DFT results

## FrKAlAgCl6 (F-43m)
HSE06+BSE results
Eb^exc of the direct-exciton ground state: 0.915 eV
reflectivity R(λ = 589 nm): 9.451 %
index of refraction at 589 nm: 1.888